Calculated properties

Q: What does r2SCAN+rVV10 give for VMn2Bi3 (R-3c)?
A: The calculated density is 9.20 g/cm3, the energy relative to competing phases is 93 meV atom⁻¹, the cohesive energy Ec is 3.23 eV/atom and the density of states at the Fermi energy is 0.43 per eV per atom.

Q: What does r2SCAN+rVV10 give for trigonal LaAgCdAs2 (P3m1)?
A: The calculated density is 7.06 g/cm3 and the cohesive energy Ec is 3.80 eV/atom.

Q: What does r²SCAN give for monoclinic RbNi2P2 (C2/m)?
A: The calculated density is 4.41 g/cm3, the energy relative to competing phases is -54 meV atom⁻¹, the cohesive energy Ec is 3.96 eV/atom and the density of states at the Fermi energy is 0.27 per eV per atom.

Task: estimate the r²SCAN result for tetragonal SrAu2O4 (I4_1/a).
Answer: calculated density 9.22 g/cm3, energy relative to competing phases -220 meV atom⁻¹ and cohesive energy Ec 4.10 eV/atom

Q: What does r²SCAN give for tetragonal CoSn2Si2 (P-4m2)?
A: The calculated density is 6.44 g/cm3, the energy relative to competing phases is 356 meV atom⁻¹, the cohesive energy Ec is 4.00 eV/atom and the density of states at the Fermi energy is 0.39 per eV per atom.

Q: What does r²SCAN give for HfZrRu2 (Fm-3m)?
A: The calculated density is 11.47 g/cm3, the energy relative to competing phases is 1 meV atom⁻¹, the cohesive energy Ec is 6.95 eV/atom and the density of states at the Fermi energy is 0.19 per eV per atom.

Task: estimate the r²SCAN result for trigonal Ti2W (P-3m1).
Answer: calculated density 9.47 g/cm3, energy relative to competing phases 46 meV atom⁻¹, cohesive energy Ec 5.77 eV/atom and density of states at the Fermi energy 1.02 per eV per atom

Q: What does r2SCAN+rVV10 give for a-S0.62Sb0.38?
A: The mass density (ρ) is 3.982 g/cm3, the mean bond length ⟨d⟩ is 2.494 Å and the formation energy is -0.182 eV/atom.